Calculated properties

With r2SCAN, we obtain for KHf2N3 (I4/mmm) a unit cell volume of 183.5 Å³ and a number of formula units Z of 2. Calculations on Sr2MgH6 (P-3m1) with rev-vdW-DF2 yield a unit cell volume (Z = 1) of 107.5 Å³ and a volume per atom of 11.94 Å³. With r²SCAN+rVV10, we obtain for KNa3Al4Si4O16 (P21) a unit cell volume of 710.6 Å³ and a number of formula units Z of 2. Calculations on beta-Mn-type Mo3Re2C with r2SCAN yield a unit cell volume of 328.6 Å³, a number of formula units Z of 4 and a volume per atom of 13.69 Å³. With PBEsol, we obtain for NaZrRhSn (F-43m) a unit cell volume of 283.4 Å³ and a number of atoms in the cell of 16. Calculations on Cs2PuBr5Cl (Cm) with PET-OMat-S (machine-learned potential) yield a unit cell volume of 723.6 Å³ and a number of atoms in the cell of 18. With Hartree-Fock+SOC, we obtain for BeCd3Te3Se (R3m) a unit cell volume (hexagonal axes) of 782.3 Å³ and a number of formula units Z of 3. With HSE06+D3, we obtain for C8H26Al2N4 (P-1) a unit cell volume of 331.9 Å³ and a number of atoms in the cell of 40. With r2SCAN, we obtain for Ni4SnSb (P4mm) a unit cell volume (Z = 1) of 85.21 Å³. With r2SCAN, we obtain for Ti4MnBi2 (I4/mcm) a unit cell volume of 560.6 Å³ and a number of atoms in the cell of 28. Calculations on YCr2GeSi (I4mm) with HSE12s (remark: not the ground state; doubtful) yield a unit cell volume (10 atoms) of 184.3 Å³. Calculations on CaAgAs (P-62m) with r2SCAN yield a unit cell volume of 192.9 Å³, a number of formula units Z of 3 and a volume per atom of 21.43 Å³. Calculations on NiHfF7 (P21) with r²SCAN+rVV10 yield a unit cell volume of 214.9 Å³ and a number of atoms in the cell of 18. With CHGNet 0.3.0 (machine-learned potential), we obtain for CsKRuF6 (F-43m) a unit cell volume of 683.8 Å³ and a number of formula units Z of 4. With PET-OMAD-S (machine-learned potential), we obtain for Ga4P3As (P-4m2) a unit cell volume of 165.8 Å³, a number of atoms in the cell of 8 and a volume per atom of 20.72 Å³. With r2SCAN, we obtain for Ti3NiB3 (Cmcm) a unit cell volume of 294.0 Å³, a number of formula units Z of 4 and a volume per atom of 10.50 Å³. With PBEsol, we obtain for Ru3Al (Fm-3m) a unit cell volume (Z = 4) of 217.6 Å³. Calculations on Hf3TiTe8 (C2/m) with rev-vdW-DF2 yield a unit cell volume of 695.2 Å³, a number of atoms in the cell of 24 and a volume per atom of 28.97 Å³. Calculations on rhombohedral B4C with r2SCAN yield a unit cell volume (hexagonal axes) of 331.6 Å³ and a number of formula units Z of 9. With r²SCAN+D4, we obtain for Hg4(OH)Cl3 (Pm) a unit cell volume (Z = 1) of 212.8 Å³. Calculations on In9Ga3Se9Te2S (P31m) with PBE+D3(BJ) yield a unit cell volume (Z = 1) of 690.9 Å³. With r2SCAN, we obtain for Be11Si7O22N2 (P1) a unit cell volume (Z = 1) of 376.7 Å³ and a volume per atom of 8.970 Å³. With MACE-MPA-0 (machine-learned potential), we obtain for Cu5In (P-62m) a unit cell volume (Z = 1) of 81.74 Å³ and a volume per atom of 13.62 Å³. With MACE-MPA-0 (machine-learned potential), we obtain for LaAlOTe2 (Pca21) a unit cell volume (20 atoms) of 504.7 Å³ and a volume per atom of 25.23 Å³.